L10 CoPt (P4/mmm), +1% uniaxial strain along [001]
functional: SevenNet-l3i5 (machine-learned potential)
energy relative to the unstrained structure: 0.720 meV/atom
σ$_{uniaxial}$ (tensile > 0): 1.714 GPa

NbVN2 (Pmm2), +1.5% uniaxial strain along [010]
functional: SevenNet-0 (machine-learned potential)
energy relative to the unstrained structure: 2.422 meV/atom
σ$_{uniaxial}$ (tensile > 0): 5.160 GPa

orthorhombic As$_{6}$GaIn$_{7}$P$_{2}$ (Pmm2), -1% biaxial strain in the (001) plane
functional: r2SCAN
energy relative to the unstrained structure: 1.545 meV/atom
average in-plane normal stress (+ tensile, − compressive): -0.901 GPa

trigonal AlN$_{2}$Y (P3m1), +3% uniaxial strain along [1-100], other dimensions held
functional: PET-OMat-S (machine-learned potential)
energy relative to the unstrained structure: 7.184 meV/atom
σ$_{uniaxial}$ (tensile > 0): 5.157 GPa

monoclinic S$_{2}$Sn$_{5}$Te$_{3}$ (Cm), +2% biaxial strain in the (001) plane
functional: LDA
energy relative to the unstrained structure: 4.135 meV/atom
average in-plane normal stress (+ tensile, − compressive): 1.170 GPa

karrooite (magnesium dititanate) (Cmcm), -1.6% biaxial strain in the (010) plane
functional: PET-OMAD-S (machine-learned potential)
energy relative to the unstrained structure: 5.104 meV/atom
average in-plane normal stress (+ tensile, − compressive): -4.620 GPa

Fe5PtPdNi (Amm2), +0.5% biaxial strain in the (001) plane
functional: EAM (force field)
energy relative to the unstrained structure: 0.150 meV/atom
average in-plane normal stress (+ tensile, − compressive): 0.403 GPa

monoclinic C$_{3}$NbTi$_{2}$W (Cm), +2.4% biaxial strain in the (001) plane
functional: PBEsol
energy relative to the unstrained structure: 17.66 meV/atom
average in-plane normal stress (+ tensile, − compressive): 10.13 GPa